* RbFe2PdCl8 (C2/m): r2SCAN+U+rVV10 energy above the hull (EAH) 101 meV/atom, density 3.00 g/cm^3
* La5RuIn (P4/mmm): r²SCAN plasma energy ħω_p 3.30 eV, √⟨v_F²⟩ 3.53 ×10⁵ m/s, ρ·λ 17.9 ×10⁻¹⁶ Ω m², minimum unscreened plasma frequency 3.17 eV, Drude plasma energy (maximum over directions) 3.36 eV, product of bulk resistivity and mean free path (ρ0λ) along the optimal axis 17.6 ×10⁻¹⁶ Ω m²
* TiV8 (C2/m): r²SCAN net magnetization 0.0 Bohr magnetons per atom
* Fm-3m Ag(110) on Pnma MoO3(100): r2SCAN+rVV10 shortest interfacial contact distance 2.17 Å, dipole potential step across the interface -2.42 eV
* MnFe6Ga6 (Immm): GGA-PBEsol bulk modulus K 147 GPa
* K3Mn2Br2F5 (I4/mmm): HSE calculated smallest direct gap 5.45 eV
* Cd3ZnTe4 (P-43m): MS-PBEl hole effective mass mh* harmonically averaged over directions 0.181 m_0
* Zr3Sn2Se8 (C2/m), V_{Zr}, site 2a at 0 0 0, in the growth that favours it most: r2SCAN+rVV10 with HSE06 band edges (remark: further charges may be stable) ΔHf (EF = E_VBM + Eg/2) 0.67 eV
* trirutile Ta2VO6, (100) surface plane, 7.1 Å film: MGGAC (remark: not the ground state) net magnetization 0.3 Bohr magnetons per atom
* LiPrGe (P-62m), hole-type charge carriers: r2SCAN with spin–orbit coupling (remark: The undoped crystal's own electrons and holes change the coefficient by 10 μV/K or more up to 10²⁰ per cm³ at 300 K, up to 10²⁰ at 600 K and up to 10²¹ at 900 K, and the second set's often at heavier doping and lower temperature too. Those values, of which some even have their sign reversed, hang on the overlap, and on giving electrons and holes the same relaxation time. r2SCAN can close a real gap. In the DFT code and without spin-orbit coupling, HSE06 gives these bands no gap) thermopower S with 1e+18 carriers/cm³ at room temperature -40 uV/K, thermopower S with 1e+19 carriers/cm³ at room temperature 5 uV/K, thermopower S with 1e+20 carriers/cm³ at room temperature 93 uV/K, thermopower S with 1e+21 carriers/cm³ at room temperature 60 uV/K
* SrCa2F7 (Cm): r²SCAN hole band mass in a direction inclined at 3° to [100] 6.4 m_0, mh* along b 9.6 m_0, effective mass of holes at 3° to the ab-plane normal 14 m_0
* MgZn2SbS4 (I-42m): HSE volume per atom 23 Å^3/atom